At the DFT-HSE06 level, SrPbO₂ (P2₁/m, no. 11) shows a theoretical least direct gap of 3.32 eV.

Experiment gives KCl (NaCl structure, Fm-3m) a band gap of 8.5 eV (approximate value). At the DFT-PBE level, KCl (F-43m, no. 216) shows a theoretical band gap of 4.73 eV.